orthorhombic Ag1 O6 P2 (Cmcm, No. 63) / HSE06 hybrid DFT / high-frequency relative permittivity 3.72 / refractive index 1.93 / birefringence 0.465 / reflectance R (hν < E$_g$) 0.100 / high-frequency polarizability α$_∞$ 12.9 Å³ per formula unit
Sr2Ca(AsO4)2 (R-3m) / r2SCAN meta-GGA (remark: has imaginary modes) / high-frequency relative permittivity 3.17 / refractive index 1.78 / birefringence 0.020 / reflectance R (hν < E$_g$) 0.079 / high-frequency polarizability α$_∞$ 17.7 Å³ per formula unit / highest polar longitudinal optical phonon frequency 978 1/cm
monoclinic Au2 Ga2 S3 Se1 (C2, No. 5) / r2SCAN meta-GGA (remark: has imaginary modes) / high-frequency relative permittivity 7.57 / refractive index 2.75 / birefringence 0.525 / reflectance R (hν < E$_g$) 0.218 / high-frequency polarizability α$_∞$ 29.4 Å³ per formula unit / highest polar longitudinal optical phonon frequency 384 1/cm
1212-type Ba2Cu2O7PrTl / HSE06 hybrid DFT / high-frequency relative permittivity 5.03 / refractive index 2.24 / birefringence 0.079 / reflectance R (hν < E$_g$) 0.147 / high-frequency polarizability α$_∞$ 26.3 Å³ per formula unit
monoclinic Ca2 Cd1 O6 Te1 (P2$_1$/c, No. 14) / r2SCAN meta-GGA / high-frequency relative permittivity 3.83 / ionic dielectric constant ε$_{ion}$ 11.2 / refractive index 1.96 / birefringence 0.022 / reflectance R (hν < E$_g$) 0.105 / high-frequency polarizability α$_∞$ 14.8 Å³ per formula unit
hexagonal Cu1 La3 Se7 Si1 (P6$_3$, No. 173) / HSE06 hybrid DFT / high-frequency relative permittivity 7.17 / refractive index 2.68 / birefringence 0.053 / reflectance R (hν < E$_g$) 0.208 / high-frequency polarizability α$_∞$ 48.7 Å³ per formula unit
hexagonal Mo1 S6 W2 (P$\bar{6}$m2, No. 187) / r2SCAN and r2SCAN+rVV10 / high-frequency relative permittivity 10.5 / ionic dielectric constant ε$_{ion}$ 0.04 / refractive index 3.24 / birefringence 1.437 / reflectance R (hν < E$_g$) 0.279 / high-frequency polarizability α$_∞$ 30.5 Å³ per formula unit
tetragonal Ba2 Mo1 O5 (I4cm, No. 108) / r2SCAN meta-GGA / high-frequency relative permittivity 3.75 / lowest optical phonon frequency at Γ 25 1/cm / ω$_{max}$(Γ) with LO–TO splitting 935 1/cm / mean wavenumber of the polar vibrational modes 82 1/cm